Simulation summary

LiVO₂(OH)₂ (P2₁) / hybrid DFT (HSE06) / theoretical smallest direct gap 5.42 eV
FrK₄Cl₅ (Immm) / hybrid DFT (HSE06) / theoretical smallest direct gap 5.92 eV / theoretical SOC-corrected band gap 5.70 eV / theoretical minimum direct band gap with spin-orbit coupling 5.75 eV
TiTcFeSb (F4̄3m) / DFT (r2SCAN) / theoretical smallest direct gap 0.63 eV / theoretical SOC-corrected band gap 0.49 eV
TlFe₃(CO₃)₄ (C2) / hybrid DFT (HSE06) / theoretical smallest direct gap 0.89 eV / theoretical SOC-corrected band gap 0.89 eV